First-principles data

crystal, space group, theory, remark, total magnetic moment [μB/formula unit]
HfMo2O8, P-31c, r2SCAN+U, -, 0.00
TlBiO₂, "P2₁/m, no. 11", PBEsol, -, 0.00
PbSnI4, Pmm2, HSE06+D3, -, 0.00
CaPtZn4Si2, P4/mmm, r2SCAN, -, 0.00
V4CrIrSi2, Pm, r2SCAN, -, 0.33
MnV₃O₈, "C2, no. 5", r2SCAN+U, -, 0.00
TiWN₂, "P6₃/mmc, no. 194", r2SCAN, -, 0.00
CrSn₂, "Fddd, no. 70", AM05, not the ground state, 2.75
NbI₃, "C2/m, no. 12", r2SCAN+D4, the magnetic order is undecided, 1.0
GdBiTe₃, "R3m, no. 160", r2SCAN+rVV10, -, 0.00
YNi3P2, C2/m, r2SCAN, -, 0.00
Zr₂Pd₃Cd, "P4mm, no. 99", r2SCAN, -, 0.00
CuAl2-type FeGe₂, -, LAK, in its own antiferromagnetic order, 0.00
FeOF, P41212, OFR2, not the ground state, 4.78
Zr₂TiO₃, "P-6, no. 174", r2SCAN, -, 0.00
IrAsO₂F₆, "Cmmm, no. 65", MS1, another spin order may be lower, 2.0
MgCuO₂, "Pmn2₁, no. 31", PBEsol, another spin order may be lower, 0.78
In4SbAs3, P-43m, r2SCAN+rVV10, -, 0.00
Gd₄SiCl₆, "Pbam, no. 55", r2SCAN+rVV10, -, 0.00
KOs2O6, Fd-3m, PBEsol, -, 0.00
V2SiO4, Fd-3m, PBE+U, -, 0.00
Zr₅TiNi₆SiAs₅, "P2₁/m, no. 11", r2SCAN, -, 0.00
Y₂O₂Te, "I4/mmm, no. 139", r2SCANh, -, 0.00
Ca₂Ni₃Si₆, "Cmmm, no. 65", r2SCAN, -, 0.00